{"formula": "chalcostibite CuSbS2", "xc": "DFT-r2SCAN", "ρ_calc [g/cm^3]": 4.93, "cohesive energy Ec [eV/atom]": 3.41, "experimental value": "density = 4.959 g/cm³ (chalcostibite, natural mineral, specific gravity)"}
{"formula": "Sm2RuAl3", "sg": "R-3m", "xc": "DFT-PBE", "ρ_calc [g/cm^3]": 6.70, "decomposition energy (negative if stable) [meV/atom]": 16, "D(EF) [per eV per atom]": 0.84}
{"formula": "Ir2KB2", "sg": "I4/mmm, tetragonal", "xc": "r2SCAN+rVV10", "ρ_calc [g/cm^3]": 8.27, "cohesive energy Ec [eV/atom]": 6.02, "D(EF) [per eV per atom]": 0.24}
{"formula": "IrCaP", "sg": "I41md, tetragonal", "xc": "DFT-r2SCAN", "ρ_calc [g/cm^3]": 7.62, "decomposition energy (negative if stable) [meV/atom]": 62, "cohesive energy Ec [eV/atom]": 5.27, "D(EF) [per eV per atom]": 0.45}